{"formula": "Ca3N2", "sg": "R-3c", "case": "La on Ca's site, in the growth that favours it most", "xc": "r2SCAN with HSE06 band edges", "remark": "further charges may be stable", "defect formation energy at the valence band maximum (q = +1) [eV]": -1.15, "defect formation energy at the valence band maximum (q = 0) [eV]": 0.54}
{"formula": "CaMg3GeN4", "sg": "Cm", "case": "Er_Ca center, atomic chemical potentials pinned by the products of host decomposition", "xc": "r2SCAN with HSE06 band edges", "remark": "further charges may be stable", "defect formation energy at the valence band maximum (q = +1) [eV]": -0.31}
{"formula": "MgCd2ZnTe4", "sg": "I-4", "case": "Mg_Zn center, under the most favorable growth conditions for the defect", "xc": "r2SCAN+rVV10 with HSE06 band edges", "defect formation energy at the valence band maximum (q = 0) [eV]": -0.02}
{"formula": "wurtzite zinc selenide", "case": "F_Se center, under the most favorable growth conditions for the defect", "xc": "r2SCAN with HSE06 band edges", "defect formation energy at the valence band maximum (q = +1) [eV]": -0.02, "defect formation energy at the valence band maximum (q = 0) [eV]": 2.28, "defect formation energy at the valence band maximum (q = -1) [eV]": 3.80}